Calculated properties

1. MgCoFe2Ti3(PO4)6 (space group P1): r2SCAN+U m*_DOS (electrons) 11 m_e, N_c at 300 K 9.3e+20 per cm³, ΔE to next CB (same spin) 0.19 eV, spin splitting between the conduction band edges 0.24 eV, hole DOS effective mass 15 m_e, hole effective density of states (Nv) at 300 K 1.4e+21 per cm³
2. Ba5Bi2OSe (space group P4/mmm): r2SCAN+rVV10 m*_DOS (electrons) 0.33 m_e, N_c at 300 K 4.7e+18 per cm³, energy separation to the next conduction band 0.27 eV, effective hole mass 0.31 m_e, hole DOS effective mass 0.75 m_e, hole effective density of states (Nv) at 300 K 1.6e+19 per cm³
3. CaMg2Ti2O7 (space group Cmc2_1): r²SCAN m*_DOS (electrons) 2.2 m_e, N_c at 300 K 8e+19 per cm³, energy separation to the next conduction band 0.01 eV, effective hole mass 3.0 m_e, hole DOS effective mass 4.4 m_e, hole effective density of states (Nv) at 300 K 2.3e+20 per cm³
4. K2TlSbCl6 (space group R3): r2SCAN+rVV10 m*_DOS (electrons) 4.2 m_e, N_c at 300 K 2.2e+20 per cm³, energy separation to the next conduction band 0.00 eV, effective hole mass 0.61 m_e, hole DOS effective mass 0.59 m_e, hole effective density of states (Nv) at 300 K 1.1e+19 per cm³
5. C3H2F3N3S (space group P21/c): r2SCAN+rVV10 m*_DOS (electrons) 15 m_e, N_c at 300 K 1.4e+21 per cm³, energy separation to the next conduction band 0.00 eV, effective hole mass 8.6 m_e, hole DOS effective mass 13 m_e, hole effective density of states (Nv) at 300 K 1.2e+21 per cm³
6. Tl3TmY2Te6 (space group C2/m): r2SCAN+rVV10 m*_DOS (electrons) 3.1 m_e, N_c at 300 K 1.4e+20 per cm³, energy separation to the next conduction band 0.10 eV, effective hole mass 0.22 m_e, hole DOS effective mass 0.22 m_e, hole effective density of states (Nv) at 300 K 2.6e+18 per cm³
7. BaSrAgSb (space group F-43m): r2SCAN+rVV10 m*_DOS (electrons) 1.0 m_e, N_c at 300 K 2.6e+19 per cm³, energy separation to the next conduction band 0.68 eV, effective hole mass 0.21 m_e, hole DOS effective mass 1.1 m_e, hole effective density of states (Nv) at 300 K 3e+19 per cm³
8. C16H19ClFN (space group P-1): r2SCAN+rVV10 m*_DOS (electrons) 4.6 m_e, N_c at 300 K 2.4e+20 per cm³, energy separation to the next conduction band 0.03 eV, effective hole mass 4.6 m_e, hole DOS effective mass 8.4 m_e, hole effective density of states (Nv) at 300 K 6.1e+20 per cm³
9. La2HCl3 (space group C2/m): r2SCAN+rVV10 m*_DOS (electrons) 2.6 m_e, N_c at 300 K 1e+20 per cm³, ΔE to next CB (same spin) 0.17 eV, effective hole mass 3.9 m_e, hole DOS effective mass 6.5 m_e, hole effective density of states (Nv) at 300 K 4.2e+20 per cm³
10. PbCd6O8 (space group Fm-3m): r²SCAN m*_DOS (electrons) 0.18 m_e, N_c at 300 K 1.9e+18 per cm³, energy separation to the next conduction band 3.38 eV, effective hole mass 1.1 m_e, hole DOS effective mass 5.1 m_e, hole effective density of states (Nv) at 300 K 2.9e+20 per cm³
11. C18H12MnN2O4 (space group P-1): r2SCAN+rVV10 m*_DOS (electrons) 6.8 m_e, N_c at 300 K 4.5e+20 per cm³, ΔE to next CB (same spin) 0.00 eV, hole DOS effective mass 14 m_e, hole effective density of states (Nv) at 300 K 1.3e+21 per cm³, separation of the two highest valence bands in the VBM spin channel 0.00 eV
12. Be4Te3Se (space group P-4m2): r²SCAN m*_DOS (electrons) 0.48 m_e, N_c at 300 K 8.2e+18 per cm³, energy separation to the next conduction band 0.08 eV, effective hole mass 0.41 m_e, hole DOS effective mass 1.0 m_e, hole effective density of states (Nv) at 300 K 2.6e+19 per cm³
13. SrLa2SnN4 (space group Cmcm): r²SCAN m*_DOS (electrons) 0.34 m_e, N_c at 300 K 5.1e+18 per cm³, energy separation to the next conduction band 0.73 eV, effective hole mass 2.4 m_e, hole DOS effective mass 3.7 m_e, hole effective density of states (Nv) at 300 K 1.8e+20 per cm³
14. Li6Ir2O7 (space group P-1): r²SCAN m*_DOS (electrons) 7.9 m_e, N_c at 300 K 5.6e+20 per cm³, energy separation to the next conduction band 1.23 eV, effective hole mass 4.1 m_e, hole DOS effective mass 5.5 m_e, hole effective density of states (Nv) at 300 K 3.3e+20 per cm³
15. RbK2AuO2 (space group Pnnm): r²SCAN m*_DOS (electrons) 2.3 m_e, N_c at 300 K 8.9e+19 per cm³, energy separation to the next conduction band 0.00 eV, effective hole mass 14 m_e, hole DOS effective mass 19 m_e, hole effective density of states (Nv) at 300 K 2.1e+21 per cm³
16. C10H17N3O5 (space group P-1): r2SCAN+rVV10 m*_DOS (electrons) 6.8 m_e, N_c at 300 K 4.5e+20 per cm³, energy separation to the next conduction band 0.25 eV, effective hole mass 49 m_e, hole DOS effective mass 19 m_e, hole effective density of states (Nv) at 300 K 2e+21 per cm³
17. C4H6NO5Rh (space group P2_1/c): r2SCAN+rVV10 m*_DOS (electrons) 24 m_e, N_c at 300 K 2.9e+21 per cm³, energy separation to the next conduction band 0.00 eV, effective hole mass 4.4 m_e, hole DOS effective mass 12 m_e, hole effective density of states (Nv) at 300 K 1e+21 per cm³
18. YSc(BO3)2 (space group R-3): r²SCAN m*_DOS (electrons) 3.9 m_e, N_c at 300 K 1.9e+20 per cm³, energy separation to the next conduction band 0.32 eV, effective hole mass 2.2 m_e, hole DOS effective mass 5.5 m_e, hole effective density of states (Nv) at 300 K 3.3e+20 per cm³
19. Cs2U2W2O13 (space group P-1): r²SCAN m*_DOS (electrons) 4.1 m_e, N_c at 300 K 2.1e+20 per cm³, energy separation to the next conduction band 0.06 eV, effective hole mass 7.3 m_e, hole DOS effective mass 12 m_e, hole effective density of states (Nv) at 300 K 9.9e+20 per cm³
20. Fr2NaCoH6 (space group P-3m1): r²SCAN m*_DOS (electrons) 0.81 m_e, N_c at 300 K 1.8e+19 per cm³, energy separation to the next conduction band 0.80 eV, effective hole mass 38 m_e, hole DOS effective mass 40 m_e, hole effective density of states (Nv) at 300 K 6.5e+21 per cm³
21. Ba2LaBiO6 (space group P2_1/c): r²SCAN m*_DOS (electrons) 0.54 m_e, N_c at 300 K 9.8e+18 per cm³, energy separation to the next conduction band 0.00 eV, effective hole mass 5.0 m_e, hole DOS effective mass 11 m_e, hole effective density of states (Nv) at 300 K 8.9e+20 per cm³
22. Ba4BiTe2Br (space group I4/mmm): r2SCAN+rVV10 m*_DOS (electrons) 0.78 m_e, N_c at 300 K 1.7e+19 per cm³, energy separation to the next conduction band 0.00 eV, effective hole mass 0.43 m_e, hole DOS effective mass 0.70 m_e, hole effective density of states (Nv) at 300 K 1.5e+19 per cm³
23. BiZnIn2O6 (space group R3): r²SCAN m*_DOS (electrons) 1.3 m_e, N_c at 300 K 3.9e+19 per cm³, ΔE to next CB (same spin) 2.61 eV, effective hole mass 4.0 m_e, hole DOS effective mass 5.1 m_e, hole effective density of states (Nv) at 300 K 2.9e+20 per cm³
24. Pu(OH)2Cl (space group P21/m): r²SCAN m*_DOS (electrons) 6.4 m_e, N_c at 300 K 4.1e+20 per cm³, ΔE to next CB (same spin) 0.10 eV, hole DOS effective mass 26 m_e, hole effective density of states (Nv) at 300 K 3.3e+21 per cm³, separation of the two highest valence bands in the VBM spin channel 0.00 eV